Calculated properties

Formula; Symmetry; Functional; Calculated E_g (monolayer) [eV]
UO2Cl; Cmcm, #63; HSE; 3.27
BAsO3; P2_1/c, #14; HSE; 6.05